Calculated properties

Formula  Space group  Theory  Remark  Result
Zn3Cr3O8  R-3m  r²SCAN+U  -  Young's modulus 192 GPa
Co₀.₈₃Zr₀.₁₇ metallic glass  -  r²SCAN  a learned potential made the glass  mass per unit volume 8.392 g/cm³; ΔE_f -0.019 eV atom⁻¹